1. hexagonal Ti5Ge3N (space group #193): r2SCAN meta-GGA number of 3d electrons per titanium atom in filled states 2.9, centre of gravity of the occupied Ti 3d states with respect to the Fermi energy -2.04 eV, number of 4s electrons per germanium atom in filled states 1.4, centre of gravity of the occupied Ge 4s states with respect to the Fermi energy -9.21 eV, number of 4p electrons per germanium atom in filled states 3.2, centre of gravity of the occupied Ge 4p states with respect to the Fermi energy -3.16 eV
2. tetragonal DyGa6 (space group #125): r2SCAN meta-GGA number of 5d electrons per dysprosium atom in filled states 2.2, centre of gravity of the occupied Dy 5d states with respect to the Fermi energy -2.64 eV, number of 4s electrons per gallium atom in filled states 1.0, centre of gravity of the occupied Ga 4s states with respect to the Fermi energy -6.58 eV, number of 4p electrons per gallium atom in filled states 2.0, centre of gravity of the occupied Ga 4p states with respect to the Fermi energy -3.94 eV
3. orthorhombic Ni13Cu3 (space group #38): r2SCAN meta-GGA number of 3d electrons per nickel atom in filled states 8.8, centre of gravity of the occupied Ni 3d states with respect to the Fermi energy -2.22 eV, number of 3d electrons per copper atom in filled states 9.7, centre of gravity of the occupied Cu 3d states with respect to the Fermi energy -3.13 eV
4. HoZrSb (space group I4/mmm): r2SCAN+rVV10 number of 5p electrons per antimony atom in filled states 3.7, centre of gravity of the occupied Sb 5p states with respect to the Fermi energy -3.31 eV
5. tetragonal TlSnSbBr6 (space group #102): r2SCAN+rVV10 number of 6s electrons per thallium atom in filled states 2.0, barycentre of the filled part of the Tl 6s band referenced to the valence band edge E_v -4.23 eV, number of 6p electrons per thallium atom in filled states 0.8, number of 5s electrons per tin atom in filled states 1.9, barycentre of the filled part of the Sn 5s band referenced to the valence band edge E_v -5.61 eV, number of 5p electrons per tin atom in filled states 1.5
6. orthorhombic K3AlBi2 (space group #72): r2SCAN+rVV10 number of 3p electrons per potassium atom in filled states 6.0, barycentre of the filled part of the K 3p band referenced to the valence band edge E_v -14.90 eV, number of 3p electrons per aluminum atom in filled states 1.9, number of 6s electrons per bismuth atom in filled states 1.7, barycentre of the filled part of the Bi 6s band referenced to the valence band edge E_v -10.02 eV, number of 6p electrons per bismuth atom in filled states 4.2
7. cubic CaPdAg4 (space group #216): r2SCAN meta-GGA number of 4d electrons per palladium atom in filled states 9.7, centre of gravity of the occupied Pd 4d states with respect to the Fermi energy -1.86 eV, number of 4d electrons per silver atom in filled states 9.9, centre of gravity of the occupied Ag 4d states with respect to the Fermi energy -4.97 eV
8. tetragonal BaCuSF (space group #129): r2SCAN meta-GGA number of 2p electrons per fluorine atom in filled states 5.6, barycentre of the filled part of the F 2p band referenced to the valence band edge E_v -5.51 eV
9. cubic HfPdAuIn (space group #216): r2SCAN meta-GGA number of 5d electrons per hafnium atom in filled states 3.0, centre of gravity of the occupied Hf 5d states with respect to the Fermi energy -2.91 eV, number of 4d electrons per palladium atom in filled states 9.3, centre of gravity of the occupied Pd 4d states with respect to the Fermi energy -3.38 eV, number of 5d electrons per gold atom in filled states 9.5, centre of gravity of the occupied Au 5d states with respect to the Fermi energy -5.58 eV
10. NaAcCd2O4 (space group I4/mmm): r2SCAN meta-GGA number of 4d electrons per cadmium atom in filled states 9.9, barycentre of the filled part of the Cd 4d band referenced to the valence band edge E_v -7.43 eV, number of 6d electrons per actinium atom in filled states 1.4, barycentre of the filled part of the Ac 6d band referenced to the valence band edge E_v -2.82 eV, number of 5f electrons per actinium atom in filled states 0.6, barycentre of the filled part of the Ac 5f band referenced to the valence band edge E_v -2.01 eV
11. In5GaSn (space group Imma): r2SCAN meta-GGA number of 5s electrons per indium atom in filled states 1.3, centre of gravity of the occupied In 5s states with respect to the Fermi energy -4.52 eV, number of 5p electrons per indium atom in filled states 1.7, centre of gravity of the occupied In 5p states with respect to the Fermi energy -3.61 eV, number of 4s electrons per gallium atom in filled states 1.2, centre of gravity of the occupied Ga 4s states with respect to the Fermi energy -5.59 eV
12. CuCrSbO6 (space group P42nm): r2SCAN+U number of 3d electrons per copper atom in filled states 8.9, barycentre of the filled part of the Cu 3d band referenced to the valence band edge E_v -5.25 eV, number of 3d electrons per chromium atom in filled states 3.9, barycentre of the filled part of the Cr 3d band referenced to the valence band edge E_v -3.30 eV, number of 5s electrons per antimony atom in filled states 0.7, barycentre of the filled part of the Sb 5s band referenced to the valence band edge E_v -8.61 eV
13. orthorhombic CsNiPdF5 (space group #74): r2SCAN+U number of 2p electrons per fluorine atom in filled states 5.7, barycentre of the filled part of the F 2p band referenced to the valence band edge E_v -4.81 eV
14. monoclinic TiV2Te6 (space group #12): r2SCAN+rVV10 number of 5p electrons per tellurium atom in filled states 4.3, centre of gravity of the occupied Te 5p states with respect to the Fermi energy -2.67 eV
15. CsGd2Ag3Se5 (space group Cmcm): r2SCAN+rVV10 number of 5p electrons per cesium atom in filled states 6.0, barycentre of the filled part of the Cs 5p band referenced to the valence band edge E_v -8.25 eV, number of 4d electrons per silver atom in filled states 9.8, barycentre of the filled part of the Ag 4d band referenced to the valence band edge E_v -3.77 eV, number of 5d electrons per gadolinium atom in filled states 1.9, number of 4f electrons per gadolinium atom in filled states 7.1
16. tetragonal Li2PbCdO4 (space group #121): r2SCAN meta-GGA number of 2p electrons per oxygen atom in filled states 5.1, barycentre of the filled part of the O 2p band referenced to the valence band edge E_v -1.42 eV
17. triclinic C17H11Cl2N3Zn (space group #2): r2SCAN+rVV10 number of 1s electrons per hydrogen atom in filled states 0.7, barycentre of the filled part of the H 1s band referenced to the valence band edge E_v -5.99 eV, number of 3p electrons per chlorine atom in filled states 5.7, barycentre of the filled part of the Cl 3p band referenced to the valence band edge E_v -1.59 eV
18. monoclinic C12H12CoN8 (space group #14): r2SCAN+rVV10 number of 3d electrons per cobalt atom in filled states 7.3, barycentre of the filled part of the Co 3d band referenced to the valence band edge E_v -2.11 eV, number of 2p electrons per carbon atom in filled states 2.8, barycentre of the filled part of the C 2p band referenced to the valence band edge E_v -5.61 eV, number of 2p electrons per nitrogen atom in filled states 3.5, barycentre of the filled part of the N 2p band referenced to the valence band edge E_v -5.91 eV
19. tetragonal Mg3AgGa2 (space group #123): r2SCAN meta-GGA number of 4d electrons per silver atom in filled states 9.9, centre of gravity of the occupied Ag 4d states with respect to the Fermi energy -5.54 eV, number of 4s electrons per gallium atom in filled states 1.6, centre of gravity of the occupied Ga 4s states with respect to the Fermi energy -5.97 eV, number of 4p electrons per gallium atom in filled states 2.9, centre of gravity of the occupied Ga 4p states with respect to the Fermi energy -2.98 eV
20. RuIrGa2 (space group P4/mmm): r2SCAN meta-GGA number of 4d electrons per ruthenium atom in filled states 7.5, centre of gravity of the occupied Ru 4d states with respect to the Fermi energy -2.13 eV, number of 5d electrons per iridium atom in filled states 8.1, centre of gravity of the occupied Ir 5d states with respect to the Fermi energy -3.04 eV, number of 4s electrons per gallium atom in filled states 0.9, centre of gravity of the occupied Ga 4s states with respect to the Fermi energy -7.90 eV
21. orthorhombic Sc6Ni2Sn (space group #71): r2SCAN meta-GGA number of 3d electrons per scandium atom in filled states 1.9, centre of gravity of the occupied Sc 3d states with respect to the Fermi energy -1.52 eV, number of 3d electrons per nickel atom in filled states 8.8, centre of gravity of the occupied Ni 3d states with respect to the Fermi energy -2.37 eV, number of 5s electrons per tin atom in filled states 1.4, centre of gravity of the occupied Sn 5s states with respect to the Fermi energy -8.03 eV
22. hexagonal Y3AgAl3Si2 (space group #189): r2SCAN meta-GGA number of 4d electrons per yttrium atom in filled states 2.2, centre of gravity of the occupied Y 4d states with respect to the Fermi energy -2.60 eV, number of 4d electrons per silver atom in filled states 9.7, centre of gravity of the occupied Ag 4d states with respect to the Fermi energy -6.28 eV, number of 3p electrons per aluminum atom in filled states 2.3, centre of gravity of the occupied Al 3p states with respect to the Fermi energy -3.50 eV
23. trigonal KAu3S2 (space group #164): r2SCAN+rVV10 number of 3p electrons per potassium atom in filled states 6.0, barycentre of the filled part of the K 3p band referenced to the valence band edge E_v -14.46 eV, number of 5d electrons per gold atom in filled states 9.6, barycentre of the filled part of the Au 5d band referenced to the valence band edge E_v -3.85 eV, number of 3p electrons per sulfur atom in filled states 4.7, barycentre of the filled part of the S 3p band referenced to the valence band edge E_v -3.82 eV
24. tetragonal Pt4GaSn (space group #123): r2SCAN meta-GGA number of 5s electrons per tin atom in filled states 1.4, centre of gravity of the occupied Sn 5s states with respect to the Fermi energy -8.15 eV, number of 5p electrons per tin atom in filled states 2.5, centre of gravity of the occupied Sn 5p states with respect to the Fermi energy -4.27 eV
25. Y6CrSb2 (space group P-62m): r2SCAN+rVV10 number of 5p electrons per antimony atom in filled states 3.9, centre of gravity of the occupied Sb 5p states with respect to the Fermi energy -3.11 eV
26. monoclinic K2TlPbBr6 (space group #14): r2SCAN+rVV10 number of 3p electrons per potassium atom in filled states 6.0, centre of gravity of the occupied K 3p states with respect to the Fermi energy -13.02 eV, number of 6s electrons per thallium atom in filled states 1.6, centre of gravity of the occupied Tl 6s states with respect to the Fermi energy -4.59 eV, number of 6p electrons per thallium atom in filled states 1.2, number of 6s electrons per lead atom in filled states 1.9
27. PbBiInCl6 (space group P-31c): r2SCAN+rVV10 number of 5s electrons per indium atom in filled states 1.9, barycentre of the filled part of the In 5s band referenced to the valence band edge E_v -2.08 eV, number of 5p electrons per indium atom in filled states 0.7, number of 3p electrons per chlorine atom in filled states 5.4, barycentre of the filled part of the Cl 3p band referenced to the valence band edge E_v -2.98 eV
28. triclinic Ac4Ni3FeO12 (space group #2): r2SCAN+U number of 3d electrons per nickel atom in filled states 8.0, centre of gravity of the occupied Ni 3d states with respect to the Fermi energy -3.81 eV, number of 3d electrons per iron atom in filled states 5.6, centre of gravity of the occupied Fe 3d states with respect to the Fermi energy -6.39 eV, number of 6d electrons per actinium atom in filled states 1.0, centre of gravity of the occupied Ac 6d states with respect to the Fermi energy -3.35 eV
29. TiTa2O6 (space group P42/mnm): r2SCAN+U number of 3d electrons per titanium atom in filled states 2.3, barycentre of the filled part of the Ti 3d band referenced to the valence band edge E_v -2.05 eV, number of 5d electrons per tantalum atom in filled states 2.3, barycentre of the filled part of the Ta 5d band referenced to the valence band edge E_v -7.01 eV, number of 2p electrons per oxygen atom in filled states 4.9, barycentre of the filled part of the O 2p band referenced to the valence band edge E_v -5.82 eV
30. tetragonal CaRhCuSi2 (space group #119): r2SCAN meta-GGA number of 4d electrons per rhodium atom in filled states 8.5, centre of gravity of the occupied Rh 4d states with respect to the Fermi energy -3.12 eV, number of 3d electrons per copper atom in filled states 9.7, centre of gravity of the occupied Cu 3d states with respect to the Fermi energy -3.77 eV, number of 3p electrons per silicon atom in filled states 3.2, centre of gravity of the occupied Si 3p states with respect to the Fermi energy -3.49 eV
31. triclinic C8H22N8NiO10 (space group #2): r2SCAN+rVV10 number of 3d electrons per nickel atom in filled states 8.2, barycentre of the filled part of the Ni 3d band referenced to the valence band edge E_v -1.07 eV, number of 2p electrons per carbon atom in filled states 2.1, barycentre of the filled part of the C 2p band referenced to the valence band edge E_v -6.36 eV, number of 2p electrons per oxygen atom in filled states 4.8, barycentre of the filled part of the O 2p band referenced to the valence band edge E_v -4.06 eV
32. Sr2LaAg (space group P4mm): r2SCAN meta-GGA number of 5d electrons per lanthanum atom in filled states 2.5, centre of gravity of the occupied La 5d states with respect to the Fermi energy -1.01 eV, number of 4f electrons per lanthanum atom in filled states 0.1, centre of gravity of the occupied La 4f states with respect to the Fermi energy -1.11 eV, number of 4d electrons per silver atom in filled states 9.8, centre of gravity of the occupied Ag 4d states with respect to the Fermi energy -4.91 eV